## CaAl₅P₃ (space group P2₁/m)
r²SCAN results
cell volume V: 747.0 Å³
number of atoms in the cell: 36

## NaMn₂SbTe (space group P4/nmm)
r2SCAN+rVV10 results
cell volume V: 260.2 Å³
number of atoms in the cell: 10

## InSiAsO6 (space group P312)
HSE06 results
cell volume V (9 atoms): 89.19 Å³

## PtSnTe₃S (space group P3m1)
rVV10 results
cell volume V (Z = 1): 162.5 Å³

## Au₂Al (space group C2/m)
HSE06 results
remark: doubtful: it relaxed to a cell whose proportions differ from the given one's by over 8%
cell volume V: 202.8 Å³
number of atoms in the cell: 12

## NiAuSn2 (space group P-3m1)
LDA results
cell volume V (4 atoms): 74.68 Å³
volume per atom: 18.67 Å³

## Ba₂Ga₂O₅ (space group Imma)
r²SCAN results
cell volume V: 521.4 Å³
number of formula units Z: 4
volume per atom: 14.48 Å³

## Ba₂NiCuAs₂ (space group P-6m2)
LDA results
cell volume V (Z = 1): 136.8 Å³

## half-Heusler LiMgBi
PBEsol results
cell volume V (12 atoms): 312.1 Å³
volume per atom: 26.01 Å³

## TiNbZr₄Zn₆ (space group I4/mmm)
r2SCAN+rVV10 results
cell volume V: 414.1 Å³
number of formula units Z: 2
volume per atom: 17.25 Å³

## Rb₂MnCl₄ (space group I4/mmm)
r2SCAN+U results
cell volume V (14 atoms): 416.1 Å³

## Sn₃S₄ (space group C2/m)
r2SCAN+rVV10 results
cell volume V: 338.5 Å³
number of atoms in the cell: 14

## Ca₂Pd₃AgIn₄ (space group P-4m2)
MACE-MPA-0 (machine-learned potential) results
cell volume V: 232.3 Å³
number of formula units Z: 1

## cubic CsSrCl₃ (space group Pm-3m)
PBEsol results
cell volume V (Z = 1): 177.0 Å³

## Na₇P₅O₁₆ (space group C2/c)
r2SCAN+rVV10 results
cell volume V: 1567 Å³
number of formula units Z: 4

## Al₆As₅Sb (space group P3m1)
GFN1-xTB (tight binding) results
cell volume V (12 atoms): 267.1 Å³